First-principles data

According to G0W0@HSE06 with spin-orbit coupling, Ba$_{2}$GeAs$_{2}$ (#14) has a signed inversion gap at the G0W0 level (negative when bands are inverted) of 1.47 eV and an energy margin of the topological classification (G0W0) of 1.47 eV.

At the G0W0@HSE06 with spin-orbit coupling level, chalcopyrite CdSiAs2 (I-42d) shows a signed inversion gap at the G0W0 level (negative when bands are inverted) of 1.71 eV and an energy margin of the topological classification (G0W0) of 1.71 eV.